| compound | space group | method | formation energy relative to the convex hull [meV per atom] | cohesive energy (E_coh) [eV/atom] | D(E_F) [per eV per atom] | γ_bare [mJ/(mol K²)] | crystal density [g/cc] | SOC-corrected formation energy [eV/atom] |
|---|---|---|---|---|---|---|---|---|
| Zr-Ta-Rh compound Zr2Ta3Rh | P6_3/mmc | r²SCAN | 0.0 | 7.08 | 0.57 | 8.10 | 11.89 | -0.304 |
| Hf2ZnAl2 | C2/m | r²SCAN | 71 | 4.66 | 0.51 | 6.00 | 8.85 | -0.383 |